Formula; Space group; Functional; Result
Pd5 Rh4 V4; I4/m; DFT-r2SCAN; "distance to the convex hull 93 meV per atom; atomization energy per atom 4.96 eV atom⁻¹; DOS at the Fermi level 0.77 per eV per atom; unrenormalized Sommerfeld coefficient γ0 23.5 mJ/(mol K²); mass per unit volume 10.42 g/cm^3"
Ba2Au3In4Ga; P-4m2; DFT-r2SCAN; "distance to the convex hull 25 meV per atom; atomization energy per atom 3.29 eV atom⁻¹; DOS at the Fermi level 0.52 per eV per atom; unrenormalized Sommerfeld coefficient γ0 12.2 mJ/(mol K²); mass per unit volume 8.79 g/cm^3; formation enthalpy with spin-orbit coupling -0.624 eV atom⁻¹"
Ge1 Pd5 Sb1; P4/mmm; DFT-r2SCAN; "distance to the convex hull 17 meV per atom; atomization energy per atom 4.30 eV atom⁻¹; DOS at the Fermi level 0.38 per eV per atom; unrenormalized Sommerfeld coefficient γ0 6.23 mJ/(mol K²); mass per unit volume 10.62 g/cm^3; formation enthalpy with spin-orbit coupling -0.446 eV atom⁻¹"
La2 P2 Pt1; P63/mmc; DFT-r2SCAN; "distance to the convex hull 7 meV per atom; atomization energy per atom 5.72 eV atom⁻¹; DOS at the Fermi level 0.22 per eV per atom; unrenormalized Sommerfeld coefficient γ0 2.65 mJ/(mol K²); mass per unit volume 7.45 g/cm^3; formation enthalpy with spin-orbit coupling -1.644 eV atom⁻¹"
Mn6 Sc1 Sn6; P6/mmm; DFT-r2SCAN; "distance to the convex hull 3 meV per atom; DOS at the Fermi level 0.54 per eV per atom; unrenormalized Sommerfeld coefficient γ0 16.6 mJ/(mol K²); mass per unit volume 7.41 g/cm^3; formation enthalpy with spin-orbit coupling -0.152 eV atom⁻¹"
Ir1 Ta2 Te6; C2/m; r2SCAN+rVV10; "distance to the convex hull 87 meV per atom; atomization energy per atom 4.70 eV atom⁻¹; DOS at the Fermi level 0.44 per eV per atom; unrenormalized Sommerfeld coefficient γ0 9.36 mJ/(mol K²); mass per unit volume 9.14 g/cm^3; formation enthalpy with spin-orbit coupling -0.335 eV atom⁻¹"
Mo4 O12 Sr1; Im-3m; r2SCAN+U; "distance to the convex hull 91 meV per atom; DOS at the Fermi level 0.17 per eV per atom; unrenormalized Sommerfeld coefficient γ0 6.8 mJ/(mol K²); mass per unit volume 4.88 g/cm^3"
Ag1 La3 Rh1; Pnma; DFT-r2SCAN; "distance to the convex hull 7 meV per atom; atomization energy per atom 4.49 eV atom⁻¹; DOS at the Fermi level 0.90 per eV per atom; unrenormalized Sommerfeld coefficient γ0 10.60 mJ/(mol K²); mass per unit volume 7.14 g/cm^3"
La1 Si1 Sn1; Cmcm; DFT-r2SCAN; "distance to the convex hull 67 meV per atom; atomization energy per atom 4.60 eV atom⁻¹; DOS at the Fermi level 0.42 per eV per atom; unrenormalized Sommerfeld coefficient γ0 3.00 mJ/(mol K²); mass per unit volume 5.86 g/cm^3; formation enthalpy with spin-orbit coupling -0.651 eV atom⁻¹"
As4 Co6 Sc1; P-6m2; DFT-r2SCAN; "distance to the convex hull 58 meV per atom; atomization energy per atom 4.33 eV atom⁻¹; DOS at the Fermi level 0.40 per eV per atom; unrenormalized Sommerfeld coefficient γ0 10.3 mJ/(mol K²); mass per unit volume 8.17 g/cm^3"
Hf2 In2 Rh3; R-3m; DFT-r2SCAN; "distance to the convex hull 0.0 meV per atom; atomization energy per atom 5.64 eV atom⁻¹; DOS at the Fermi level 0.26 per eV per atom; unrenormalized Sommerfeld coefficient γ0 4.34 mJ/(mol K²); mass per unit volume 11.45 g/cm^3; formation enthalpy with spin-orbit coupling -0.811 eV atom⁻¹"
Au1 Nb7; P4/mmm; DFT-r2SCAN; "distance to the convex hull 0.0 meV per atom; atomization energy per atom 6.14 eV atom⁻¹; DOS at the Fermi level 0.84 per eV per atom; unrenormalized Sommerfeld coefficient γ0 15.92 mJ/(mol K²); mass per unit volume 9.82 g/cm^3; formation enthalpy with spin-orbit coupling -0.092 eV atom⁻¹"
Ba7 Ca5; C2/m; DFT-r2SCAN; "distance to the convex hull 25 meV per atom; atomization energy per atom 2.03 eV atom⁻¹; DOS at the Fermi level 0.85 per eV per atom; unrenormalized Sommerfeld coefficient γ0 24.0 mJ/(mol K²); mass per unit volume 2.84 g/cm^3"
Al1 Au1 Y1 Zn2; Imm2; DFT-r2SCAN; "distance to the convex hull 39 meV per atom; atomization energy per atom 3.37 eV atom⁻¹; DOS at the Fermi level 0.44 per eV per atom; unrenormalized Sommerfeld coefficient γ0 5.20 mJ/(mol K²); mass per unit volume 7.87 g/cm^3; formation enthalpy with spin-orbit coupling -0.573 eV atom⁻¹"
Ag1 Pt1 Zn2; Pmmm; DFT-r2SCAN; "distance to the convex hull 54 meV per atom; atomization energy per atom 3.20 eV atom⁻¹; DOS at the Fermi level 0.28 per eV per atom; unrenormalized Sommerfeld coefficient γ0 2.60 mJ/(mol K²); mass per unit volume 12.11 g/cm^3; formation enthalpy with spin-orbit coupling -0.313 eV atom⁻¹"
Al1 Rh1 Y1; P-62m; DFT-r2SCAN; "distance to the convex hull 37 meV per atom; atomization energy per atom 5.30 eV atom⁻¹; DOS at the Fermi level 0.64 per eV per atom; unrenormalized Sommerfeld coefficient γ0 4.53 mJ/(mol K²); mass per unit volume 6.35 g/cm^3"